Calculations on ZrNb3(PO4)6(10-14) surface in No. 146 (O-terminated, with 3 O beneath, from the bulk band edges) with r2SCAN meta-GGA yield a surface electron affinity (EA) of 6.27 eV.
Calculations on cesium silver bismuth chloride double perovskite(221) surface in No. 225 with r2SCAN+rVV10 yield a surface energy γ of 0.33 J/m^2.
Calculations on hole-type charge carriers in HgCd3S4 in No. 215 with r2SCAN + SOC (remark: The undoped crystal's own electrons and holes change the coefficient by 10 μV/K or more up to 10¹⁸ per cm³ at 900 K, and the second set's often at heavier doping and lower temperature too. Those values hang on the gap, and on giving electrons and holes the same relaxation time. r2SCAN usually makes a gap too narrow. HSE06 gives these bands a gap of 1.65 eV) yield a S (300 K, doping 1e+18 cm⁻³) of 597 uV/K, a S (300 K, doping 1e+19 cm⁻³) of 399 uV/K, a S (300 K, doping 1e+20 cm⁻³) of 208 uV/K and a S (300 K, doping 1e+21 cm⁻³) of 64 uV/K.
Calculations on Hf2Fe2BeSiH2 in No. 12 (double counting: fixed, bands: r2scan, kelvin: 600) with r2SCAN+DMFT at 600 K with a fixed double counting yield a magnetic-ion character at the poorer band edge in DMFT, set to 0 if gapless or if a wide band determines the gap of 0.00 %.
Calculations on perovskite LaRhO3 (001) on top of cubic PbTe (110) with r2SCAN+rVV10 yield a work of separation of 0.89 J/m^2, a closest atomic contact across the interface of 2.34 angstrom and an interface dipole of -0.51 eV.
With r2SCAN+rVV10 shifted to the HSE06 gap, we obtain for C7H11KO9S in No. 2 a refractive index at 589 nm in a direction 20° from the b axis of 1.52, a refractive index at 589 nm nearly parallel to a* of 1.77 and a refractive index (589 nm, 16° from c) of 1.85.
Calculations on Ga4SiO8(71-1) surface in No. 12 with r2SCAN meta-GGA yield a surface energy γ of 1.22 J/m^2.
Calculations on interstitial Li in Cu2CdSnSe3S in No. 8 with the study of a defect (r2SCAN, against HSE06's band edges) yield a defect formation energy (DFE) with E_F at the center of the band gap, under defect-favoring growth conditions of 0.60 eV and a ΔE_f of the interstitial (E_F at mid-gap, μ of the pure element) of -1.29 eV.